First-principles data

Crystal	Symmetry	Theory	Result
NaMn2Ge2	I4/mmm	revTPSS	unit-cell volume 172.0 Å³; number of atoms in the cell 10
Cd2STe	P-4m2	PBEsol	unit-cell volume 116.7 Å³; number of formula units Z 1
VMoPt4	Pmmm	PBEsol	unit-cell volume (6 atoms) 87.16 Å³; volume per atom 14.53 Å³
InNHCl	Pmn21	HSE06+D3	unit cell volume (8 atoms) 115.4 Å³; volume per atom 14.42 Å³
ordered Hg0.5Zn0.5S0.75Te0.25	R3m	Stillinger-Weber (force field)	unit cell volume (hexagonal axes) 576.0 Å³; number of atoms in the cell 24
RaTe	Cmcm	HSE06+D3	cell volume V 326.8 Å³; number of formula units Z 4
2D layered perovskite Cs3Sb2I9	-	PBE+D3	unit-cell volume (Z = 1) 633.8 Å³
RbGaPH	P3m1	HSE06	unit cell volume (Z = 1) 86.26 Å³
LaPtSi	I41md	r2SCAN	cell volume (12 atoms) 267.2 Å³
BaCaBiTaO6	Cm	PBEsol	cell volume 292.7 Å³; number of atoms in the cell 20
Ag2GeS3	Cc	MACE-MPA-0 (machine-learned potential)	conventional cell volume 549.1 Å³; number of atoms in the cell 24
Sr2ZrPt3Sb4	P-4m2	LDA	unit cell volume 235.6 Å³; number of atoms in the cell 10; volume per atom 23.56 Å³